First-principles data

When cubic Ru1 Ti3 in Fm-3m is calculated with HSE12s (remark: doubtful: the cells may be in different spin or electronic states, so their differences needn't come from the stated change), the conventional cell volume is 244.1 Å³ and the number of atoms in the cell is 16.